DFT results

## FePS4 in P-42m
r²SCAN+rVV10 results
net moment: 0.00 μB/formula unit

## Cu2Cd Laves phase in P63/mmc
r2SCAN results
net moment: 0.00 μB/formula unit